Calculated properties

1. InRhEr (P-62m, hexagonal): r²SCAN (remark: 4f moments left out) magnetic moment 0.00 μB per formula unit
2. AlSbO2F4 (P21/c): r²SCAN magnetic moment 0.00 μB per formula unit
3. ThPt2O6 (P-31m, trigonal): r²SCAN magnetic moment 0.00 μB per formula unit
4. Al2GeO5 (Imm2, orthorhombic): r²SCAN magnetic moment 0.00 μB per formula unit
5. antiperovskite Fe3MnN: GGA-PBEsol magnetic moment 9.57 μB per formula unit
6. MoTaO5 (C2/c, monoclinic): r2SCAN+U (remark: the magnetic order is undecided) magnetic moment 1.00 μB per formula unit
7. Ir3Pd2Te9 (Cmcm, orthorhombic): r²SCAN magnetic moment 0.00 μB per formula unit
8. Ba5O4 (I4/m, tetragonal): r²SCAN magnetic moment 0.00 μB per formula unit